DFT results

Calculations on Zr6PtAg (Pm-3) with r²SCAN yield a unit cell volume (Z = 1) of 165.8 Å³ and a volume per atom of 20.73 Å³.

Calculations on ordered Ag2Sb0.25As0.75 (Amm2, #38) with PBE yield a unit cell volume (24 atoms) of 474.7 Å³ and a volume per atom of 19.78 Å³.

Calculations on TaSi2CGe2 (Imm2) with PET-OMat-S (machine-learned potential) yield a unit cell volume of 213.7 Å³ and a number of formula units Z of 2.

Calculations on Pd2EuGe (Pnma, #62) with PBE+U yield a unit cell volume of 321.1 Å³ and a number of atoms in the cell of 16.

With PBEsol, we obtain for BiAl2ScO6 (R3, #146) a unit cell volume (hexagonal axes) of 311.4 Å³ and a number of atoms in the cell of 30.

Calculations on Sc2Pt (Pnma) with r²SCAN yield a unit cell volume of 244.0 Å³ and a number of formula units Z of 4.

Calculations on U4Ag3O13 (Amm2, #38) with r2SCAN+U yield a unit cell volume (80 atoms) of 1370 Å³.

With SCAN+rVV10, we obtain for ordered Mg0.5Zn0.5S (P3m1, #156) a unit cell volume (4 atoms) of 83.26 Å³ and a volume per atom of 20.82 Å³.